DFT results

DFT-PBEsol gives the NaCrSe2(11-20) surface (R3m) (9.3 Å film) a maximum local spin moment of 2.979 Bohr magnetons. PBEsol+SOC predicts that CmO2 (Fm-3m) (-1.5% biaxial strain in the (111) plane, other dimensions held) has a maximum local spin moment of 5.603 Bohr magnetons and a magnitude of the largest atomic orbital magnetic moment of 0.671 Bohr magnetons. LDA+U gives ZnCrF6 (R-3) a maximum local spin moment of 1.738 Bohr magnetons. TASK predicts that VW3S3Se5 (P3m1) has a maximum local spin moment of 1.308 Bohr magnetons. optPBE-vdW gives NaNdO2 (R-3m) (remark: doubtful: the cells may be in different spin or electronic states, so their differences needn't come from the stated change) a maximum local spin moment of 2.816 Bohr magnetons. PBEsol+SOC predicts that CrNiF6 (R-3) (-3% biaxial strain in the (0001) plane) has a maximum local spin moment of 1.889 Bohr magnetons and a magnitude of the largest atomic orbital magnetic moment of 0.162 Bohr magnetons. revTPSS predicts that MnSbS2Br (C2/m) has a maximum local spin moment of 4.443 Bohr magnetons. PBEsol+SOC gives Mn4AuC2As (P-6m2) a maximum local spin moment of 2.473 Bohr magnetons and a magnitude of the largest atomic orbital magnetic moment of 0.039 Bohr magnetons.